DFT results

a model fitted to full electron-phonon transport (PBEsol, on bands fitted to HSE06's, with spin-orbit coupling) run on zinc blende copper monoiodide finished: maximum p-type power factor (direction-averaged, from a model fitted to full matrix elements) = 19 μW/(cm K²)
hybrid DFT (HSE06) run on alpha-Al2O3 (R-3c), N on O's site next to a vacancy of Al (remark: N_O–v_Al(+2) can rearrange into a lower defect; N_O–v_Al can rearrange into a lower defect) finished: metastable (+3/+2) CTL above the VBM = 0.79 eV, metastable (+3/+2) CTL below the CBM = 7.32 eV
DFT (r2SCAN) run on Li2GeO3 (lithium metagermanate) (C2/m) finished: electron effective mass for density of states calculations = 0.52 m0, effective density of states for electrons at T = 300 K = 9.5e+18 cm⁻³, E_CB2 − E_CB1 = 2.18 eV, hole effective mass mp* = 2.2 m0, effective hole mass for density of states calculations = 3.1 m0, hole effective density of states (Nv) at 300 K = 1.4e+20 cm⁻³
r2SCAN+U run on KCeBr3 (C2/m) finished: electron m* (∥ b) = 2.5 m0, me*[100] = 15 m0
PBEsol+DMFT run on FePt2Ni (I4/mmm) finished: largest persistent d-electron local moment in the paramagnet = 2.707 μ_B, largest instantaneous d-shell magnetic moment = 2.901 μ_B
r2SCAN with HSE06 band edges run on wurtzite gallium monophosphide (P6_3mc), H interstitial (H_i) finished: (+1/-1) CTL above the VBM = 1.09 eV, (+1/-1) CTL below the CBM = 1.07 eV
MACE-MPA-0 (machine-learned potential) run on CaMnCl5 (C2/c) (remark: without LO-TO splitting) finished: ω_max(Γ) = 319 cm^-1
DFT (r2SCAN) run on Nb3In (P4/mmm) finished: CIELAB lightness = 82, CIELAB a* = -3, CIELAB b* (+ yellow, − blue) = 6, C*ab = 7
PBE0 run on monoclinic hafnium(IV) oxide, Mg dopant on a Hf site (Mg_Hf) (remark: the host may rearrange around Mg_Hf(+1)) finished: (+1/0) CTL above the VBM = 0.99 eV
DFT (r2SCAN) run on Ba2Ag6ZnGa (R-3m) finished: orbital-resolved DOS at EF for Ba 5d (eV⁻¹ per Ba atom) = 0.89, orbital-resolved DOS at EF for Ag 4d (eV⁻¹ per Ag atom) = 0.048, orbital-resolved DOS at EF for Zn 3d (eV⁻¹ per Zn atom) = 0.008, orbital-resolved DOS at EF for Ga 4s (eV⁻¹ per Ga atom) = 0.085, orbital-resolved DOS at EF for Ga 4p (eV⁻¹ per Ga atom) = 0.62
DFT (r2SCAN) run on LaAu3Sn2 (P6/mmm) finished: shear modulus G = 19 GPa, tensile modulus = 52 GPa
r2SCAN+D3(BJ)-ATM run on Sc3CF3 (R-3), two-dimensional structure, layer count 1 finished: cleavage energy Ecl = 0.39 J/m^2